Computed values

r²SCAN predicts that CaMgAg5 (I-4m2) has a r2SCAN electron-phonon resistivity at 300 K in the lowest-resistivity direction of 7.33 μΩ cm, a r2SCAN electrical resistivity anisotropy ratio (max/min) of 1.01, a phonon-limited resistivity at 77 K from the Ziman formula (r2SCAN) of 1.43 μΩ cm, a phonon-limited (1/ρ)(dρ/dT) at T = 300 K from r2SCAN of 0.349 % per K, a Drude mean free time of electrons at 300 K from the r2SCAN functional of 19.3 fs and an unscreened plasma frequency ωp from the r²SCAN functional of 5.86 eV.